DFT results

1. full-Heusler Ru₂TiSn: r²SCAN+D3 E_f -0.7 eV atom⁻¹
2. Be4CdSe5 [P3m1]: r2SCAN hole conductivity effective mass (directional harmonic mean) 0.578 m_0
3. CuGa2AsTe2 [I-4m2], V on Cu's site, in the growth that favours it most: r²SCAN+rVV10 with HSE06 band edges (remark: further charges may be stable) charge-state +2 formation energy (E_F at the VB maximum) 1.10 eV, charge-state +1 formation energy (E_F at the VB maximum) 1.01 eV
4. K2CdBe2S4 [C2/m]: r2SCAN energy separation ΔE to the next valence band 0.79 eV
5. Fr2HgO2 [I4/mmm]: HSE06 computed band gap 3.1 eV
6. C₁₃H₁₆O₄S₂ [P2₁, no. 4]: r²SCAN+rVV10 E_above_hull 204 meV/atom, cohesive energy 4.67 eV atom⁻¹, density 1.49 g/cm^3
7. C₈H₂₄F₆N₇NiP [P1̄, no. 2]: r²SCAN+rVV10 E_above_hull 182 meV/atom, cohesive energy 4.10 eV atom⁻¹, density 1.84 g/cm^3
8. LiY(CN₂)₂ [Pbcn, no. 60]: r2SCAN EFG tensor eigenvalue V_zz for Li -0.041 ×10²¹ V/m², η of the EFG at Li 0.75, magnitude of e²qQ/h at the Li site 0.039 MHz, highest Li NQR frequency 0.021 MHz, EFG tensor eigenvalue V_zz for Y 4.78 ×10²¹ V/m², η of the EFG at Y 0.15
9. orthorhombic ZnSnN₂ [Pna2₁, no. 33], temperature: 300, doping: 20: r²SCAN with spin-orbit coupling (S²σ)_max for electron doping (CRTA, τ = 10 fs, T = 300 K) 1.0 μW/(cm K²), doping-optimised n-type power factor along the most favourable axis at 300 K for a 10 fs scattering time 1.1 μW/(cm K²), hole conductivity effective mass m*_c (p = 10²⁰ cm⁻³, T = 300 K) 1.54 m_0, (S²σ)_max for hole doping (CRTA, τ = 10 fs, T = 300 K) 11.8 μW/(cm K²), best-axis power factor S²σ at optimal hole doping at 300 K for a relaxation time of 10 fs 12.5 μW/(cm K²)
10. Pt₂In [P6₃/mmc, no. 194], -2% equibiaxial strain in (0001): LDA (VWN) density of electronic states g(E) within roughly 0.2 eV on either side of the Fermi level 0.270 states/eV per atom
11. Ba₃Y₂ReO₉ [P3̄m1, no. 164]: r2SCAN (remark: has imaginary modes; without LO-TO splitting) top zone-centre optical mode 809 cm⁻¹
12. Sr2CoRuO6 [C2/m]: r²SCAN+U avg. Bader charge (Sr) 1.64 e, avg. Bader charge (Co) 1.75 e, avg. Bader charge (Ru) 2.11 e, avg. Bader charge (O) -1.19 e